{"compound": "Y2Rh3IrGa4", "space_group": "P-4m2, tetragonal", "method": "r2SCAN", "formation enthalpy [eV per atom]": -0.86}
{"compound": "HfTaSi", "space_group": "Ima2, orthorhombic", "system": "using the HfZrSi cell parameters", "method": "PBEsol", "minimum optical phonon frequency ω_min at the Γ point (imaginary modes negative) [cm-1]": 90.84}
{"compound": "ThAl4C4", "space_group": "I4/m, tetragonal", "system": "conduction electrons", "method": "HSE06 + spin-orbit coupling", "Seebeck coefficient at 900 K and a carrier concentration of 1e+18 cm⁻³ [μV K⁻¹]": -101, "Seebeck coefficient at 900 K and a carrier concentration of 1e+19 cm⁻³ [μV K⁻¹]": -159, "Seebeck coefficient at 900 K and a carrier concentration of 1e+20 cm⁻³ [μV K⁻¹]": -234, "Seebeck coefficient at 900 K and a carrier concentration of 1e+21 cm⁻³ [μV K⁻¹]": -72}
{"compound": "Y2CoNiIn4", "space_group": "Amm2, orthorhombic", "method": "SOGGA11", "formation enthalpy [eV per atom]": -0.46}
{"compound": "InGaAsSb", "space_group": "Pmm2", "system": "-3% uniaxial strain along [100]", "method": "r2SCAN", "minimum optical phonon frequency ω_min at the Γ point (imaginary modes negative) [cm-1]": 33.66}
{"compound": "Hf2ZrAlN", "space_group": "Cmcm", "method": "r2SCAN", "formation enthalpy [eV per atom]": -1.06}
{"compound": "Ca2Ni3CuSiGe", "space_group": "P3m1", "method": "PBEsol", "elastic stiffness c33 [GPa]": 110.7, "elastic stiffness c44 [GPa]": 21.98, "Poisson's ratio (Hill)": 0.271, "longitudinal sound speed in the polycrystalline material [km/s]": 5.219, "transverse acoustic velocity v_T in polycrystalline form [km/s]": 2.925, "Debye temperature derived from elastic moduli [K]": 376.8}
{"compound": "amorphous C70Si30 at 2.770 g/cm³", "method": "r2SCAN+rVV10", "remark": "a learned potential made the glass; this method failed its lab check; its conductivities tend to be low", "Allen–Feldman (AF) thermal conductivity at T = 300 K [W m⁻¹ K⁻¹]": 1.21, "D_th at 300 K [mm²/s]": 0.574}
{"compound": "Sr2RuRh3Si4", "space_group": "P-4m2, tetragonal", "method": "r2SCAN", "remark": "metallic, and in good metals electrons carry most of the heat", "B/G": 1.27, "P-wave velocity V_P [km/s]": 5.35, "transverse sound velocity [km/s]": 3.32, "average sound velocity [km/s]": 3.66, "Debye temperature (Θ_D) [K]": 415, "glass limit of κ_lat [W m⁻¹ K⁻¹]": 0.97}
{"compound": "Cu4Hf3O8", "space_group": "R-3m, rhombohedral", "method": "r2SCAN", "volume per atom [Å³ per atom]": 13.9}
{"compound": "Zr3AlC", "space_group": "Pm-3m, cubic", "system": "using the Ti3AlC cell parameters", "method": "optB88-vdW", "DOS near E_F (about ±0.2 eV) [states/eV per atom]": 0.337}
{"compound": "Ba3Ge2Si2", "space_group": "Immm, orthorhombic", "system": "1.5 GPa", "method": "r2SCAN", "longest Si–neighbour distance in the first coordination sphere [Å]": 2.468, "ΔV/V [%]": -3.363}